First-principles data

At the optB88-vdW level, 1T-PtSe2 (P-3m1) (remark: doubtful: it relaxed to a cell whose proportions differ from the given one's by over 8%) shows a unit cell volume of 66.48 Å³ and a number of formula units Z of 1.
According to rVV10, chromium(III) fluoride (CrF3) (No. 167) has a volume of the conventional unit cell (hexagonal axes) of 281.8 Å³ and a number of atoms in the cell of 24.
At the DFT (LDA) level, 1T-tin disulfide shows a unit cell volume (3 atoms) of 65.12 Å³.
According to DFT-PBEsol, MoNZr (No. 129) has a cell volume V (6 atoms) of 79.02 Å³ and a volume per atom of 13.17 Å³.
According to r2SCAN+U+rVV10, BaCo2Ni7O18 (No. 12) has a volume of the conventional unit cell of 748.2 Å³, a number of atoms in the cell of 56 and a volume per atom of 13.36 Å³.
At the DFT-PBEsol level, CuPdSn8 (No. 21) shows a cell volume V of 468.3 Å³ and a number of atoms in the cell of 20.
At the DFT-PBE level, bcc cobalt shows a unit cell volume (2 atoms) of 22.29 Å³.
At the DFT-r2SCAN level, MoRh2 (No. 139) shows a cell volume V of 85.89 Å³, a number of formula units Z of 2 and a volume per atom of 14.31 Å³.